{"compound": "Sr₂BeO₃", "space_group": "Cmce", "method": "DFT-r2SCAN", "unit-cell volume [Å³]": 635.5, "number of formula units Z": 8, "volume per atom [Å³]": 13.24}